monoclinic Ta3SBr7 (Cm) by r²SCAN with spin–orbit coupling (remark: The undoped crystal's own electrons and holes change the coefficient by 10 μV/K or more up to 10¹⁸ per cm³ at 600 K and up to 10¹⁹ at 900 K, and the second set's often at heavier doping and lower temperature too. Those values, of which some even have their sign reversed, hang on the gap, and on giving electrons and holes the same relaxation time. r2SCAN usually makes a gap too narrow. HSE06 gives these bands a gap of 1.58 eV; The holes are so heavy that they may hop rather than move in bands, which the calculation assumes) → electrical conductivity per relaxation time σ/τ of the undoped material at 600 K 0.00067 ×10¹⁸ per Ω m s, electrical conductivity per relaxation time σ/τ of the undoped material at 900 K 0.021 ×10¹⁸ per Ω m s
monoclinic HfSe3 (hafnium triselenide) (P2_1/m) by r²SCAN with spin–orbit coupling (remark: The undoped crystal's own electrons and holes change the coefficient by 10 μV/K or more up to 10¹⁹ per cm³ at 600 K and up to 10²⁰ at 900 K, and the second set's often at heavier doping and lower temperature too. Those values, of which some even have their sign reversed, hang on the gap, and on giving electrons and holes the same relaxation time. r2SCAN usually makes a gap too narrow. HSE06 gives these bands a gap of 0.79 eV) → conductivity-to-relaxation-time ratio (undoped, most conductive direction, 300 K) 0.0028 ×10¹⁸ per Ω m s, conductivity-to-relaxation-time ratio (undoped, most conductive direction, 600 K) 0.51 ×10¹⁸ per Ω m s, conductivity-to-relaxation-time ratio (undoped, most conductive direction, 900 K) 3.7 ×10¹⁸ per Ω m s, electrical conductivity divided by relaxation time (undoped, second-best conducting axis, 300 K) 0.0012 ×10¹⁸ per Ω m s, electrical conductivity divided by relaxation time (undoped, second-best conducting axis, 600 K) 0.19 ×10¹⁸ per Ω m s, electrical conductivity divided by relaxation time (undoped, second-best conducting axis, 900 K) 1.2 ×10¹⁸ per Ω m s
monoclinic Ni3Ca4C5 (C2/m) by r²SCAN with spin–orbit coupling (remark: The undoped crystal's own electrons and holes change the coefficient by 10 μV/K or more up to 10²¹ per cm³ at 300 K, up to 10²¹ at 600 K and up to 10²¹ at 900 K, and the second set's often at heavier doping and lower temperature too. Those values, of which some even have their sign reversed, hang on the overlap, and on giving electrons and holes the same relaxation time. r2SCAN can close a real gap. HSE06 gives these bands no gap) → conductivity-to-relaxation-time ratio (undoped, most conductive direction, 300 K) 94 ×10¹⁸ per Ω m s, conductivity-to-relaxation-time ratio (undoped, most conductive direction, 600 K) 93 ×10¹⁸ per Ω m s, conductivity-to-relaxation-time ratio (undoped, most conductive direction, 900 K) 93 ×10¹⁸ per Ω m s, electrical conductivity divided by relaxation time (undoped, second-best conducting axis, 300 K) 50 ×10¹⁸ per Ω m s, electrical conductivity divided by relaxation time (undoped, second-best conducting axis, 600 K) 51 ×10¹⁸ per Ω m s, electrical conductivity divided by relaxation time (undoped, second-best conducting axis, 900 K) 53 ×10¹⁸ per Ω m s
monoclinic Na2CS3 (sodium thiocarbonate) (C2/c) by r²SCAN with spin–orbit coupling → electrical conductivity per relaxation time σ/τ of the undoped material at 900 K 0.0016 ×10¹⁸ per Ω m s
tetragonal Rb4OBr2 (I4/mmm) by HSE06 with spin–orbit coupling → σ_a/τ (undoped, 900 K) 0.00034 ×10¹⁸ per Ω m s, σ_c/τ (undoped, 900 K) 0.00020 ×10¹⁸ per Ω m s
monoclinic Pt2AgS4 (P2/m) by r²SCAN with spin–orbit coupling (remark: The undoped crystal's own electrons and holes change the coefficient by 10 μV/K or more up to 10¹⁸ per cm³ at 600 K and up to 10¹⁹ at 900 K, and the second set's often at heavier doping and lower temperature too. Those values, of which some even have their sign reversed, hang on the gap, and on giving electrons and holes the same relaxation time. r2SCAN usually makes a gap too narrow. HSE06 gives these bands a gap of 1.12 eV) → conductivity-to-relaxation-time ratio (undoped, most conductive direction, 300 K) 0.00018 ×10¹⁸ per Ω m s, conductivity-to-relaxation-time ratio (undoped, most conductive direction, 600 K) 0.055 ×10¹⁸ per Ω m s, conductivity-to-relaxation-time ratio (undoped, most conductive direction, 900 K) 0.49 ×10¹⁸ per Ω m s, electrical conductivity divided by relaxation time (undoped, second-best conducting axis, 300 K) 0.00017 ×10¹⁸ per Ω m s, electrical conductivity divided by relaxation time (undoped, second-best conducting axis, 600 K) 0.050 ×10¹⁸ per Ω m s, electrical conductivity divided by relaxation time (undoped, second-best conducting axis, 900 K) 0.45 ×10¹⁸ per Ω m s
rhombohedral ScLiS2 (R-3m) by r²SCAN with spin–orbit coupling → σ_a/τ (undoped, 900 K) 0.00017 ×10¹⁸ per Ω m s, σ_c/τ (undoped, 900 K) 0.00011 ×10¹⁸ per Ω m s
rhombohedral NdCsTe2 (R-3m) by r²SCAN with spin–orbit coupling → σ_a/τ (undoped, 600 K) 4.3e-05 ×10¹⁸ per Ω m s, σ_a/τ (undoped, 900 K) 0.0045 ×10¹⁸ per Ω m s, σ_c/τ (undoped, 600 K) 1.5e-05 ×10¹⁸ per Ω m s, σ_c/τ (undoped, 900 K) 0.0015 ×10¹⁸ per Ω m s
triclinic FeSi4P4 (P1) by HSE06 with spin–orbit coupling → electrical conductivity per relaxation time σ/τ of the undoped material at 900 K 0.00015 ×10¹⁸ per Ω m s
Ruddlesden–Popper Cs2SnI2Cl2 (I4/mmm) by r²SCAN with spin–orbit coupling → electrical conductivity per relaxation time σ/τ of the undoped material at 900 K 0.00076 ×10¹⁸ per Ω m s
monoclinic Bi2Ca2O2S3 (C2/m) by HSE06 with spin–orbit coupling → conductivity-to-relaxation-time ratio (undoped, most conductive direction, 900 K) 0.00026 ×10¹⁸ per Ω m s, electrical conductivity divided by relaxation time (undoped, second-best conducting axis, 900 K) 7.9e-05 ×10¹⁸ per Ω m s, σ_3/τ (undoped, 900 K) 3.1e-05 ×10¹⁸ per Ω m s
La2AgP2O (C2/m) by r²SCAN with spin–orbit coupling (remark: The undoped crystal's own electrons and holes change the coefficient by 10 μV/K or more up to 10¹⁹ per cm³ at 600 K and up to 10²⁰ at 900 K, and the second set's often at heavier doping and lower temperature too. Those values hang on the gap, and on giving electrons and holes the same relaxation time. r2SCAN usually makes a gap too narrow. HSE06 gives these bands a gap of 0.57 eV) → electrical conductivity per relaxation time σ/τ of the undoped material at 300 K 0.0036 ×10¹⁸ per Ω m s, electrical conductivity per relaxation time σ/τ of the undoped material at 600 K 0.25 ×10¹⁸ per Ω m s, electrical conductivity per relaxation time σ/τ of the undoped material at 900 K 1.2 ×10¹⁸ per Ω m s
monoclinic Pd3NiZrHf2As4 (Pm) by HSE06 with spin–orbit coupling → σ_3/τ (undoped, 300 K) 14 ×10¹⁸ per Ω m s, σ_3/τ (undoped, 600 K) 14 ×10¹⁸ per Ω m s, σ_3/τ (undoped, 900 K) 16 ×10¹⁸ per Ω m s
Ta3Ru5B2 (P4/mbm) by r²SCAN with spin–orbit coupling (remark: The undoped crystal's own electrons and holes change the coefficient by 10 μV/K or more up to 10²¹ per cm³ at 300 K, up to 10²¹ at 600 K and up to 10²¹ at 900 K, and the second set's often at heavier doping and lower temperature too. Those values, of which some even have their sign reversed, hang on the overlap, and on giving electrons and holes the same relaxation time. r2SCAN can close a real gap. HSE06 gives these bands no gap) → electrical conductivity per relaxation time σ/τ of the undoped material at 300 K 140 ×10¹⁸ per Ω m s, electrical conductivity per relaxation time σ/τ of the undoped material at 600 K 140 ×10¹⁸ per Ω m s, electrical conductivity per relaxation time σ/τ of the undoped material at 900 K 140 ×10¹⁸ per Ω m s
SrCuNb2O6F (I-4m2) by HSE06 with spin–orbit coupling → σ_a/τ (undoped, 900 K) 0.014 ×10¹⁸ per Ω m s
C40 chromium disilicide (P6_222) by r²SCAN with spin–orbit coupling (remark: The undoped crystal's own electrons and holes change the coefficient by 10 μV/K or more up to 10¹⁹ per cm³ at 600 K and up to 10²⁰ at 900 K, and the second set's often at heavier doping and lower temperature too. Those values hang on the gap, and on giving electrons and holes the same relaxation time. HSE06 gives these bands a gap of 1.37 eV) → electrical conductivity per relaxation time σ/τ of the undoped material at 300 K 7.5e-05 ×10¹⁸ per Ω m s, electrical conductivity per relaxation time σ/τ of the undoped material at 600 K 0.051 ×10¹⁸ per Ω m s, electrical conductivity per relaxation time σ/τ of the undoped material at 900 K 0.58 ×10¹⁸ per Ω m s
monoclinic PdNi3TiZr2As4 (Pm) by r²SCAN with spin–orbit coupling (remark: The undoped crystal's own electrons and holes change the coefficient by 10 μV/K or more up to 10²⁰ per cm³ at 300 K, up to 10²¹ at 600 K and up to 10²¹ at 900 K, and the second set's often at heavier doping and lower temperature too. Those values, of which some even have their sign reversed, hang on the overlap, and on giving electrons and holes the same relaxation time. r2SCAN can close a real gap. HSE06 gives these bands no gap) → electrical conductivity per relaxation time σ/τ of the undoped material at 300 K 16 ×10¹⁸ per Ω m s, electrical conductivity per relaxation time σ/τ of the undoped material at 600 K 20 ×10¹⁸ per Ω m s, electrical conductivity per relaxation time σ/τ of the undoped material at 900 K 25 ×10¹⁸ per Ω m s
orthorhombic ScCuSrSe2S (Cmcm) by r²SCAN with spin–orbit coupling (remark: The undoped crystal's own electrons and holes change the coefficient by 10 μV/K or more up to 10¹⁸ per cm³ at 900 K, and the second set's often at heavier doping and lower temperature too. Those values hang on the gap, and on giving electrons and holes the same relaxation time. r2SCAN usually makes a gap too narrow. HSE06 gives these bands a gap of 1.57 eV) → electrical conductivity per relaxation time σ/τ of the undoped material at 600 K 0.00038 ×10¹⁸ per Ω m s, electrical conductivity per relaxation time σ/τ of the undoped material at 900 K 0.016 ×10¹⁸ per Ω m s
tetragonal Ag2SiP2 (I-42d) by r²SCAN with spin–orbit coupling (remark: The undoped crystal's own electrons and holes change the coefficient by 10 μV/K or more up to 10¹⁸ per cm³ at 600 K and up to 10¹⁹ at 900 K, and the second set's often at heavier doping and lower temperature too. Those values, of which some even have their sign reversed, hang on the gap, and on giving electrons and holes the same relaxation time. r2SCAN usually makes a gap too narrow. HSE06 gives these bands a gap of 0.62 eV) → electrical conductivity per relaxation time σ/τ of the undoped material at 300 K 0.0013 ×10¹⁸ per Ω m s, electrical conductivity per relaxation time σ/τ of the undoped material at 600 K 0.10 ×10¹⁸ per Ω m s, electrical conductivity per relaxation time σ/τ of the undoped material at 900 K 0.54 ×10¹⁸ per Ω m s
monoclinic Pd4TiHf2As4 (Pm) by r²SCAN with spin–orbit coupling (remark: The undoped crystal's own electrons and holes change the coefficient by 10 μV/K or more up to 10²⁰ per cm³ at 300 K, up to 10²¹ at 600 K and up to 10²¹ at 900 K, and the second set's often at heavier doping and lower temperature too. Those values hang on the overlap, and on giving electrons and holes the same relaxation time. r2SCAN can close a real gap. HSE06 gives these bands no gap) → conductivity-to-relaxation-time ratio (undoped, most conductive direction, 300 K) 17 ×10¹⁸ per Ω m s, conductivity-to-relaxation-time ratio (undoped, most conductive direction, 600 K) 22 ×10¹⁸ per Ω m s, conductivity-to-relaxation-time ratio (undoped, most conductive direction, 900 K) 28 ×10¹⁸ per Ω m s, electrical conductivity divided by relaxation time (undoped, second-best conducting axis, 300 K) 10 ×10¹⁸ per Ω m s, electrical conductivity divided by relaxation time (undoped, second-best conducting axis, 600 K) 14 ×10¹⁸ per Ω m s, electrical conductivity divided by relaxation time (undoped, second-best conducting axis, 900 K) 17 ×10¹⁸ per Ω m s
tetragonal ErS2 (P4/nmm) by r²SCAN with spin–orbit coupling (remark: The undoped crystal's own electrons and holes change the coefficient by 10 μV/K or more up to 10²⁰ per cm³ at 300 K, up to 10²¹ at 600 K and up to 10²¹ at 900 K, and the second set's often at heavier doping and lower temperature too. Those values hang on the overlap, and on giving electrons and holes the same relaxation time. r2SCAN can close a real gap) → σ_a/τ (undoped, 300 K) 940 ×10¹⁸ per Ω m s, σ_a/τ (undoped, 600 K) 940 ×10¹⁸ per Ω m s, σ_a/τ (undoped, 900 K) 940 ×10¹⁸ per Ω m s, σ_c/τ (undoped, 300 K) 1.9 ×10¹⁸ per Ω m s, σ_c/τ (undoped, 600 K) 1.9 ×10¹⁸ per Ω m s, σ_c/τ (undoped, 900 K) 2.0 ×10¹⁸ per Ω m s
tetragonal BiMgBaF (P4/nmm) by r²SCAN with spin–orbit coupling (remark: The undoped crystal's own electrons and holes change the coefficient by 10 μV/K or more up to 10¹⁸ per cm³ at 900 K, and the second set's often at heavier doping and lower temperature too. Those values hang on the gap, and on giving electrons and holes the same relaxation time. r2SCAN usually makes a gap too narrow. HSE06 gives these bands a gap of 0.90 eV) → σ_a/τ (undoped, 600 K) 0.0022 ×10¹⁸ per Ω m s, σ_a/τ (undoped, 900 K) 0.053 ×10¹⁸ per Ω m s, σ_c/τ (undoped, 600 K) 0.00034 ×10¹⁸ per Ω m s, σ_c/τ (undoped, 900 K) 0.0098 ×10¹⁸ per Ω m s
Zr3Pd4As4 (Pm) by HSE06 with spin–orbit coupling → conductivity-to-relaxation-time ratio (undoped, most conductive direction, 300 K) 34 ×10¹⁸ per Ω m s, conductivity-to-relaxation-time ratio (undoped, most conductive direction, 600 K) 35 ×10¹⁸ per Ω m s, conductivity-to-relaxation-time ratio (undoped, most conductive direction, 900 K) 37 ×10¹⁸ per Ω m s, electrical conductivity divided by relaxation time (undoped, second-best conducting axis, 300 K) 33 ×10¹⁸ per Ω m s, electrical conductivity divided by relaxation time (undoped, second-best conducting axis, 600 K) 34 ×10¹⁸ per Ω m s, electrical conductivity divided by relaxation time (undoped, second-best conducting axis, 900 K) 35 ×10¹⁸ per Ω m s
rock-salt SnS (Fm-3m) by r²SCAN with spin–orbit coupling (remark: The undoped crystal's own electrons and holes change the coefficient by 10 μV/K or more up to 10¹⁹ per cm³ at 300 K, up to 10²⁰ at 600 K and up to 10²⁰ at 900 K, and the second set's often at heavier doping and lower temperature too. Those values, of which some even have their sign reversed, hang on the gap, and on giving electrons and holes the same relaxation time. r2SCAN usually makes a gap too narrow. HSE06 gives these bands a gap of 0.15 eV) → electrical conductivity per relaxation time σ/τ of the undoped material at 300 K 0.78 ×10¹⁸ per Ω m s, electrical conductivity per relaxation time σ/τ of the undoped material at 600 K 6.0 ×10¹⁸ per Ω m s, electrical conductivity per relaxation time σ/τ of the undoped material at 900 K 14 ×10¹⁸ per Ω m s